Task: estimate the r2SCAN+U result for CoPO4 [Pna21].
Answer: formation energy -1.89 eV per atom